DFT results

crystal; symmetry; functional; remark; result
La12ScAl3; P4/mmm; r2SCAN; -; unit cell volume (16 atoms) 507.8 Å³
HgGaAlS4; I-4; r2SCAN; -; "unit cell volume 319.9 Å³; number of formula units Z 2"
Nb₂O₅; Pmm2; PET-OMat-S (machine-learned potential); -; "unit cell volume (Z = 2) 182.6 Å³; volume per atom 13.04 Å³"
Cu₆NbO₈; I422; r2SCAN; -; unit cell volume (30 atoms) 380.7 Å³
Fe₂CoNi; P4mm; EAM (force field); doubtful: it relaxed to a cell whose proportions differ from the given one's by over 8%; "unit cell volume 137.5 Å³; number of formula units Z 3"
CoIn₂; I4/mcm; PBEsol; -; unit cell volume (Z = 4) 219.1 Å³
Ag₂In; Cmcm; PBEsol; -; unit cell volume (12 atoms) 219.5 Å³
ordered CoGe₀.₅Si₀.₅; P2₁; PET-OMat-S (machine-learned potential); -; "unit cell volume 93.36 Å³; number of atoms in the cell 8"
La₂IrSi; P2₁/m; r2SCAN; -; "unit cell volume 203.4 Å³; number of atoms in the cell 8; volume per atom 25.42 Å³"
Ba₆Sr₃In₂As₆Te₃; Aem2; r²SCAN+rVV10; -; "unit cell volume 2822 Å³; number of formula units Z 4"
Rb₂AuBr; Cmcm; PBEsol; -; unit cell volume (16 atoms) 606.6 Å³
InGaAl₂P₄; Amm2; LDA; -; "unit cell volume 339.9 Å³; number of formula units Z 2"
Mn₁₆O₃SeF₂₄; I222; r²SCAN+U; -; "unit cell volume 1113 Å³; number of atoms in the cell 88"
LaSbO4; I41/a; HSE06; -; "unit cell volume 343.1 Å³; number of formula units Z 4; volume per atom 14.30 Å³"
Sc₂GeSiO₇; Cm; rigid-ion Morse (force field); -; unit cell volume (Z = 2) 266.9 Å³
HfRuNiAl; F4̄3m; mBEEF; -; unit cell volume (16 atoms) 228.0 Å³